Calculated properties

| Crystal | Space group | System | Theory | Remark | Result |
|---|---|---|---|---|---|
| I<sub>8</sub>KPaTl<sub>2</sub> | P2/m | - | r2SCAN+rVV10 | - | K-site V<sub>zz</sub> -1.45 ×10²¹ V/m²; electric field gradient asymmetry η at the potassium nucleus 0.59; absolute value of the nuclear quadrupole coupling constant of potassium 2.11 MHz; highest-frequency K NQR line 1.12 MHz; Tl-site V<sub>zz</sub> 16.8 ×10²¹ V/m²; electric field gradient asymmetry η at the thallium nucleus 0.34 |
| ScSe<sub>3</sub>Y | C2/m | Sc-site Co, Wyck. 2a, frac. coords. 0 0 0 | r2SCAN+rVV10 with HSE06 band edges | - | number of unpaired spins in charge state 0 2; number of unpaired spins in charge state -1 3; number of unpaired spins in charge state -2 2 |
| LaBS3 | Pna21 | electrons | r2SCAN+SOC | - | Seebeck coefficient S at T = 300 K and doping concentration 1e+18 cm⁻³ -721 μV/K; Seebeck coefficient S at T = 300 K and doping concentration 1e+19 cm⁻³ -522 μV/K; Seebeck coefficient S at T = 300 K and doping concentration 1e+20 cm⁻³ -326 μV/K; Seebeck coefficient S at T = 300 K and doping concentration 1e+21 cm⁻³ -135 μV/K |
| monoclinic O<sub>2</sub>Zr | P2<sub>1</sub>/c | - | an optimally tuned hybrid (PBE-based, with a spin-orbit correction) | - | excess of the minimum direct energy gap over E<sub>g</sub> as predicted by the optimally tuned hybrid 0.05 eV |
| La2AgP2O | C2/m | Hg substituting for Ag, 1 in 6 | DFT (PBEsol) | - | substitutional energy 0.6 eV |
| AlIn<sub>2</sub>Sb<sub>3</sub> | C222<sub>1</sub> | - | PET-OMat-S (machine-learned potential) | - | formation enthalpy -0.1 eV/atom |
| 34.2Al<sub>2</sub>O<sub>3</sub>·65.8TiO<sub>2</sub> glass | - | - | r2SCAN+rVV10 | a learned potential made the glass | Cahill-Watson-Pohl minimum thermal conductivity at T = 300 K 1.3 W/m·K; κ<sub>min</sub> (Cahill-Pohl, high-T limit) 1.7 W/m·K; longitudinal sound speed c<sub>L</sub> 7.37 km/s; S-wave velocity 3.94 km/s |
| AgCaSn<sub>2</sub>Te<sub>4</sub> | P2/m | - | r2SCAN+rVV10 | - | L* value 71; CIELAB red-green coordinate a* -1; b* coordinate in CIELAB colour space -7; C* value in CIELAB color space 7 |
| F-43m ZnSe(111)A covered by R-3m TlErS<sub>2</sub>(0001) | - | - | r2SCAN+rVV10 | - | separation work 0.27 J/m2; minimum distance across the interface d<sub>min</sub> 2.82 angstrom; dipole-induced potential shift at the interface -0.10 eV |
| Ca2MgNi4Ga3 | P-4m2 | on the lattice of Ca2MgNi4Al3 | DFT (PBEsol) | - | average DOS within approximately ±0.2 eV of the Fermi level 0.607 states/eV per atom |
| Ga<sub>3</sub>Hf<sub>4</sub>N<sub>3</sub>Sc<sub>2</sub> | C2/c | - | r2SCAN meta-GGA | - | mean atomic volume 16 Å3/atom |
| CuHg2AlS4 | I-4 | S vacancy, in the growth that favours it most | r2SCAN with HSE06 band edges | further charges may be stable | defect formation energy at the valence band maximum (q = +2) 0.62 eV; defect formation energy at the valence band maximum (q = 0) 1.55 eV; defect formation energy at the valence band maximum (q = -1) 3.01 eV; defect formation energy at the valence band maximum (q = -2) 4.39 eV |
| Ba<sub>2</sub>Sn | Pnma | - | HSE06+SOC | - | undoped electrical conductivity over relaxation time along the a axis at 300 K 0.00041 ×10¹⁸ per Ω m s; undoped electrical conductivity over relaxation time along the a axis at 600 K 0.046 ×10¹⁸ per Ω m s; undoped electrical conductivity over relaxation time along the a axis at 900 K 0.32 ×10¹⁸ per Ω m s; undoped conductivity σ along lattice vector b divided by scattering time τ at 300 K 0.0016 ×10¹⁸ per Ω m s; undoped conductivity σ along lattice vector b divided by scattering time τ at 600 K 0.15 ×10¹⁸ per Ω m s; undoped conductivity σ along lattice vector b divided by scattering time τ at 900 K 0.86 ×10¹⁸ per Ω m s |
| KLiNp2Cl8 | P-1 | - | r2SCAN+rVV10 | - | magnetisation μ<sub>0M</sub> 0.27 T |
| KO<sub>12</sub>P<sub>3</sub>Zn<sub>4</sub> | Pccn | - | r2SCAN meta-GGA | - | average atomic basin volume of potassium from Bader analysis 18.9 Å³; average atomic basin volume of zinc from Bader analysis 11.1 Å³; average atomic basin volume of phosphorus from Bader analysis 2.8 Å³; average atomic basin volume of oxygen from Bader analysis 16.5 Å³ |
| Bi2OSe2 | C2/m | - | HSE06 hybrid DFT | - | computed minimum direct energy gap 1.48 eV |